* rhombohedral ZrTi4Se8 (#166): DFT-HSE06 calculated band gap 0.0 eV
* PtNi2Ge (I-4m2): DFT-PBEsol calculated band gap 0.0 eV
* monoclinic ZrTi2PtSi4 (#6), +1.6% biaxial strain in (001), no Poisson relaxation: optPBE-vdW calculated band gap 0.0 eV
* trigonal PdV7Ge4 (#164): DFT-HSE06 calculated band gap 0.0 eV
* tetragonal La2CeAlBr3 (#123): DFT-HSE06 calculated band gap 0.0 eV
* orthorhombic AgCd2InSe4 (#31): DFT-HSE06 calculated band gap 1.3 eV
* HfAsN (P4/nmm): DFT-HSE06 calculated band gap 0.0 eV
* monoclinic YLu3O8 (#8): r2SCAN+D3(BJ) calculated band gap 4.4 eV
* Rb2GeAs2 (Ibam): DFT-HSE06 calculated band gap 1.6 eV
* tetragonal MnZn3 (#139): DFT-r2SCAN calculated band gap 0.0 eV
* orthorhombic Ag9Li (#47), in the Ag9Cu lattice: DFT-HSE06 calculated band gap 0.0 eV
* monoclinic K2GaAs2 (#14): DFT-HSE06 calculated band gap 1.8 eV
* YFe3Si2 (P63/mmc): DFT-r2SCAN calculated band gap 0.0 eV
* hexagonal ordered W0.5Mo0.5Se1.5S0.5 (#187): DFT-HSE06 calculated band gap 1.1 eV
* orthorhombic Ag3ZrCl8 (#21): DFT-HSE06 calculated band gap 0.0 eV
* monoclinic Na5SrTaP4 (#9): DFT-r2SCAN calculated band gap 1.6 eV